gold in nickel at 600 K by r2SCAN meta-GGA => grain-boundary segregation free energy ΔG_seg -0.598 eV, segregation energy at the most favorable site -0.970 eV, volume change per dissolved impurity atom 7.64 Å3